According to revTPSS, Ge₇AsTe₆ [R3̄, No. 148] has a cell volume V (hexagonal axes) of 1043 Å³ and a number of formula units Z of 3.
At the DFT (r2SCAN) level, NaLiHgS₂ [P3m1, No. 156] shows a unit cell volume (Z = 1) of 103.2 Å³.
At the r²SCAN+U level, La₂ZnO₄ [P4₂/ncm, No. 138] shows a unit-cell volume of 393.7 Å³ and a number of atoms in the cell of 28.
According to DFT (r2SCAN), RhHfO2(BO3) [Pc] has a volume of the unit cell (Z = 4) of 311.7 Å³.